Calculated properties

r2SCAN+rVV10 gives Cs4SnGeS6 (Cm) an energy above the hull (EAH) of 2 meV/atom, an atomisation energy per atom of 3.58 eV per atom, a mass density of 3.67 g cm⁻³ and a formation energy with SOC of -1.159 eV per atom. r2SCAN+rVV10 predicts that Cs2LaYSe4 (P2/m) has an energy above the hull (EAH) of 9 meV/atom, an atomisation energy per atom of 4.68 eV per atom and a mass density of 4.96 g cm⁻³. r2SCAN+rVV10 gives C4H16Cl4CuN2O2 (C2/c) an energy above the hull (EAH) of 87 meV/atom, an atomisation energy per atom of 3.77 eV per atom and a mass density of 1.85 g cm⁻³. r2SCAN+U+rVV10 predicts that Hg2MnCl6 (C2/m) has an energy above the hull (EAH) of 26 meV/atom, a mass density of 5.01 g cm⁻³ and a formation energy with SOC of -1.024 eV per atom. r2SCAN+rVV10 predicts that RbLaI4 (C2/c) has an energy above the hull (EAH) of 113 meV/atom, an atomisation energy per atom of 3.48 eV per atom, a mass density of 3.44 g cm⁻³ and a formation energy with SOC of -1.651 eV per atom. r2SCAN+U predicts that NaCaVF6 (P42nm) has an energy above the hull (EAH) of 21 meV/atom and a mass density of 3.05 g cm⁻³. r2SCAN+rVV10 predicts that Tl2PbBr2F2 (I4/mmm) has an energy above the hull (EAH) of 80 meV/atom, an atomisation energy per atom of 3.37 eV per atom, a mass density of 7.14 g cm⁻³ and a formation energy with SOC of -1.476 eV per atom. r2SCAN+rVV10 predicts that Rb3HoTm2S6 (C2/m) (remark: 4f levels left out) has an energy above the hull (EAH) of 0.0 meV/atom and a mass density of 5.02 g cm⁻³. r2SCAN meta-GGA predicts that Li3PaO4 (I4/mmm) has an energy above the hull (EAH) of 0.0 meV/atom, an atomisation energy per atom of 5.71 eV per atom, a mass density of 6.15 g cm⁻³ and a formation energy with SOC of -2.910 eV per atom. r2SCAN+rVV10 gives NaHAt (P-1) an energy above the hull (EAH) of 52 meV/atom, a mass density of 4.37 g cm⁻³ and a formation energy with SOC of -0.713 eV per atom. r2SCAN meta-GGA gives A-site-ordered perovskite SrCu3Sn4O12 an energy above the hull (EAH) of 23 meV/atom, an atomisation energy per atom of 4.70 eV per atom, a mass density of 6.89 g cm⁻³ and a formation energy with SOC of -1.665 eV per atom. r2SCAN+rVV10 predicts that CsTbTe2 (P63/mmc) (remark: 4f levels left out) has an energy above the hull (EAH) of 0.0 meV/atom, a mass density of 5.84 g cm⁻³ and a formation energy with SOC of -1.658 eV per atom. r2SCAN meta-GGA gives KDySiS4 (P21) (remark: 4f levels left out) an energy above the hull (EAH) of 0.0 meV/atom and a mass density of 3.43 g cm⁻³. r2SCAN+rVV10 gives LaI2F (P63/mmc) an energy above the hull (EAH) of 0.0 meV/atom, an atomisation energy per atom of 4.73 eV per atom, a mass density of 5.49 g cm⁻³ and a formation energy with SOC of -2.717 eV per atom. r2SCAN meta-GGA predicts that Ba3SrSi8O8N8 (P1) has an energy above the hull (EAH) of 3 meV/atom, an atomisation energy per atom of 6.08 eV per atom and a mass density of 4.23 g cm⁻³. r2SCAN+rVV10 gives Li2SrPuBr8 (P-1) an energy above the hull (EAH) of 53 meV/atom, an atomisation energy per atom of 3.53 eV per atom, a mass density of 4.30 g cm⁻³ and a formation energy with SOC of -1.807 eV per atom.